amorphous Co44Fe33B23 by r2SCAN (remark: a learned potential made the glass) → harmonic specific heat at 100 K 0.228 J/(g K), harmonic specific heat at 150 K 0.328 J/(g K), harmonic specific heat at 200 K 0.390 J/(g K), harmonic specific heat at 250 K 0.429 J/(g K), harmonic specific heat at room temperature 0.455 J/(g K), harmonic specific heat at 400 K 0.486 J/(g K)
Zr0.47Al0.31Hf0.11Y0.11O0.804N0.658 glass by r2SCAN+rVV10 (remark: a learned potential made the glass) → harmonic specific heat at 500 K 0.525 J/(g K), harmonic specific heat at 600 K 0.545 J/(g K)
C42H29Si29 glass (mass density 2.034 g cm⁻³) by r2SCAN+rVV10 (remark: a learned potential made the glass) → harmonic specific heat at 500 K 1.25 J/(g K), harmonic specific heat at 600 K 1.36 J/(g K)
In15Se66S19 glass by r2SCAN+rVV10 (remark: a learned potential made the glass) → harmonic specific heat at 100 K 0.230 J/(g K), harmonic specific heat at 150 K 0.273 J/(g K), harmonic specific heat at 200 K 0.294 J/(g K), harmonic specific heat at 250 K 0.306 J/(g K), harmonic specific heat at room temperature 0.313 J/(g K), harmonic specific heat at 400 K 0.320 J/(g K)
Al0.45B0.39Si0.16O0.694N0.591 glass by r2SCAN+rVV10 (remark: a learned potential made the glass) → harmonic specific heat at 500 K 1.08 J/(g K), harmonic specific heat at 600 K 1.16 J/(g K)
Si0.81Al0.12Y0.07O0.487N0.945 glass by r2SCAN+rVV10 (remark: a learned potential made the glass) → harmonic specific heat at 500 K 0.893 J/(g K), harmonic specific heat at 600 K 0.954 J/(g K)
amorphous Si55B23Al22 oxide by r2SCAN+rVV10 (remark: a learned potential made the glass; the cells have voids) → harmonic specific heat at 100 K 0.278 J/(g K), harmonic specific heat at 150 K 0.433 J/(g K), harmonic specific heat at 200 K 0.565 J/(g K), harmonic specific heat at 250 K 0.678 J/(g K), harmonic specific heat at room temperature 0.773 J/(g K), harmonic specific heat at 400 K 0.920 J/(g K)
glassy Co65B30Fe5 by r2SCAN (remark: a learned potential made the glass) → harmonic specific heat at 100 K 0.217 J/(g K), harmonic specific heat at 150 K 0.322 J/(g K), harmonic specific heat at 200 K 0.390 J/(g K), harmonic specific heat at 250 K 0.436 J/(g K), harmonic specific heat at room temperature 0.467 J/(g K), harmonic specific heat at 400 K 0.504 J/(g K)